DFT results

crystal	space group	system	functional	remark	result
CuBO2	I-42d, no. 122	-	r²SCAN + SOC	The undoped crystal's own electrons and holes change the coefficient by 10 μV/K or more up to 10¹⁹ per cm³ at 900 K, and the second set's often at heavier doping and lower temperature too. Those values, of which some even have their sign reversed, hang on the gap, and on giving electrons and holes the same relaxation time. r2SCAN usually makes a gap too narrow. HSE06 gives these bands a gap of 2.85 eV; The holes are so heavy that they may hop rather than move in bands, which the calculation assumes	undoped conductivity over relaxation time (a, 900 K) 0.035 ×10¹⁸ per Ω m s; undoped conductivity over relaxation time (c, 900 K) 0.028 ×10¹⁸ per Ω m s
SrAu3Ga4	P4/mmm	(102) surface	DFT-r2SCAN	-	surface energy 0.82 J/m2
TlBr2	Pnna, no. 52	conduction electrons	r²SCAN + SOC	-	Seebeck coefficient at 300 K (doping 1e+18 per cm³) -432 μV/K; Seebeck coefficient at 300 K (doping 1e+19 per cm³) -240 μV/K; Seebeck coefficient at 300 K (doping 1e+20 per cm³) -94 μV/K; Seebeck coefficient at 300 K (doping 1e+21 per cm³) -52 μV/K
Na6Si2Se7	C2/c, no. 15	-	r²SCAN+rVV10	-	formation energy -1.08 eV/atom
La2Au3Si	Pmm2, no. 25	-	rMS-RPBEl	-	formation energy -0.86 eV/atom
Al5C3	P31m	no spin	r²SCAN+rVV10	-	formation energy 0.01 eV/atom
oxide argyrodite Li6O(PO4)Br	-	hole-type charge carriers	HSE06 + SOC	The holes are so heavy that they may hop rather than move in bands, which the calculation assumes	highest power factor over relaxation time (300 K) 6.0 ×10¹⁰ W/(m K² s); highest power factor over relaxation time (600 K) 5.2 ×10¹⁰ W/(m K² s); highest power factor over relaxation time (900 K) 5.1 ×10¹⁰ W/(m K² s)
SrMgO4	C2, no. 5	-	DFT-r2SCAN	-	hole mass (harmonic mean over directions) 1.851 m_e
TaCoSi	Pnma, no. 62	-	DFT (LDA)	-	density of states within about 0.4 eV of the Fermi level 0.470 states/eV per atom
LaIr2Ga9	P6/mmm, no. 191	-	DFT-r2SCAN	-	volume 18.4 Å³/atom
CuAl2 (211) (I4/mcm) grown on BiOF (001) (P4/nmm)	-	-	r²SCAN+rVV10	this method failed a lab check: work of separation	work of separation 1.14 J/m²
Y2IrAuC	P4/mmm, no. 123	-	WC	-	density of states within about 0.4 eV of the Fermi level 0.372 states/eV per atom